Simulation summary

formula; space group; method; unit cell volume (hexagonal axes) [Å³]; number of atoms in the cell; volume per atom [Å³]
KLaO2; #166; r2SCAN+U; 223.2; 12; 18.60